DFT results

Crystal, Symmetry, Theory, Result
Ru3Be17, Im-3, r²SCAN, plasma frequency 1.64 eV; rms Fermi velocity 2.55 ×10⁵ m/s; resistivity times mean free path 48.5 ×10⁻¹⁶ Ω m²
Y3CuAl4, Pmmn, r²SCAN, plasma frequency 2.53 eV; rms Fermi velocity 3.05 ×10⁵ m/s; resistivity times mean free path 25.7 ×10⁻¹⁶ Ω m²; lowest plasma frequency 2.26 eV; highest plasma frequency 2.78 eV; resistivity times mean free path along best axis 21.7 ×10⁻¹⁶ Ω m²
MgZr4Zn5, P4/mmm, r²SCAN, plasma frequency 2.62 eV; rms Fermi velocity 3.71 ×10⁵ m/s; resistivity times mean free path 29.8 ×10⁻¹⁶ Ω m²; lowest plasma frequency 1.72 eV; highest plasma frequency 2.97 eV; resistivity times mean free path along best axis 23.6 ×10⁻¹⁶ Ω m²
Y₃CuGa₃Ge₂, "P6̄2m, No. 189", r²SCAN, plasma frequency 3.63 eV; rms Fermi velocity 5.35 ×10⁵ m/s; resistivity times mean free path 20.8 ×10⁻¹⁶ Ω m²; lowest plasma frequency 3.56 eV; highest plasma frequency 3.66 eV; resistivity times mean free path along best axis 20.0 ×10⁻¹⁶ Ω m²
BaSrAu2Bi2, P-3m1, r2SCAN+rVV10, plasma frequency 1.29 eV; rms Fermi velocity 6.76 ×10⁵ m/s; resistivity times mean free path 214 ×10⁻¹⁶ Ω m²; lowest plasma frequency 0.55 eV; highest plasma frequency 1.53 eV; resistivity times mean free path along best axis 156 ×10⁻¹⁶ Ω m²
MoCrPt₆, "P4/mmm, No. 123", r²SCAN, plasma frequency 3.89 eV; rms Fermi velocity 3.55 ×10⁵ m/s; resistivity times mean free path 12.9 ×10⁻¹⁶ Ω m²; lowest plasma frequency 2.85 eV; highest plasma frequency 4.31 eV; resistivity times mean free path along best axis 10.6 ×10⁻¹⁶ Ω m²
In₇Te, "Fm3̄m, No. 225", r²SCAN, plasma frequency 5.67 eV; rms Fermi velocity 10.2 ×10⁵ m/s; resistivity times mean free path 16.1 ×10⁻¹⁶ Ω m²
Ca₃Ni₄Sn₂, "C2/m, No. 12", r²SCAN, plasma frequency 3.60 eV; rms Fermi velocity 4.14 ×10⁵ m/s; resistivity times mean free path 17.7 ×10⁻¹⁶ Ω m²; lowest plasma frequency 1.80 eV; highest plasma frequency 5.07 eV; resistivity times mean free path along best axis 10.3 ×10⁻¹⁶ Ω m²
Sc₂Mg₂Ag₃Zn, "P4̄m2, No. 115", r²SCAN, plasma frequency 4.82 eV; rms Fermi velocity 5.24 ×10⁵ m/s; resistivity times mean free path 12.1 ×10⁻¹⁶ Ω m²; lowest plasma frequency 4.76 eV; highest plasma frequency 4.85 eV; resistivity times mean free path along best axis 11.7 ×10⁻¹⁶ Ω m²
Zr2AgGe2, P4/mbm, r²SCAN, plasma frequency 2.57 eV; rms Fermi velocity 4.08 ×10⁵ m/s; resistivity times mean free path 31.9 ×10⁻¹⁶ Ω m²; lowest plasma frequency 1.84 eV; highest plasma frequency 3.61 eV; resistivity times mean free path along best axis 16.6 ×10⁻¹⁶ Ω m²
Sr₂ScPt₄Sn₃, "P4̄m2, No. 115", r²SCAN, plasma frequency 3.40 eV; rms Fermi velocity 4.67 ×10⁵ m/s; resistivity times mean free path 21.4 ×10⁻¹⁶ Ω m²; lowest plasma frequency 2.14 eV; highest plasma frequency 3.88 eV; resistivity times mean free path along best axis 16.6 ×10⁻¹⁶ Ω m²
Sr2RhPd3Sb4, P-4m2, r²SCAN, plasma frequency 3.95 eV; rms Fermi velocity 5.23 ×10⁵ m/s; resistivity times mean free path 17.7 ×10⁻¹⁶ Ω m²; lowest plasma frequency 1.56 eV; highest plasma frequency 4.71 eV; resistivity times mean free path along best axis 12.6 ×10⁻¹⁶ Ω m²
W2AlB2, P4/mbm, r²SCAN, plasma frequency 4.59 eV; rms Fermi velocity 4.95 ×10⁵ m/s; resistivity times mean free path 13.0 ×10⁻¹⁶ Ω m²; lowest plasma frequency 3.78 eV; highest plasma frequency 5.89 eV; resistivity times mean free path along best axis 8.38 ×10⁻¹⁶ Ω m²
YScBiTe, "R3m, No. 160", r2SCAN+rVV10, plasma frequency 2.18 eV; rms Fermi velocity 3.83 ×10⁵ m/s; resistivity times mean free path 41.3 ×10⁻¹⁶ Ω m²; lowest plasma frequency 1.69 eV; highest plasma frequency 2.39 eV; resistivity times mean free path along best axis 34.5 ×10⁻¹⁶ Ω m²
Zr₈Pd₃Au, "P4/mmm, No. 123", r²SCAN, plasma frequency 3.83 eV; rms Fermi velocity 4.46 ×10⁵ m/s; resistivity times mean free path 16.4 ×10⁻¹⁶ Ω m²; lowest plasma frequency 2.94 eV; highest plasma frequency 4.21 eV; resistivity times mean free path along best axis 13.4 ×10⁻¹⁶ Ω m²
HfCoRh₂, "P4/mmm, No. 123", r²SCAN, plasma frequency 4.94 eV; rms Fermi velocity 5.36 ×10⁵ m/s; resistivity times mean free path 11.5 ×10⁻¹⁶ Ω m²; lowest plasma frequency 4.92 eV; highest plasma frequency 5.00 eV; resistivity times mean free path along best axis 11.1 ×10⁻¹⁶ Ω m²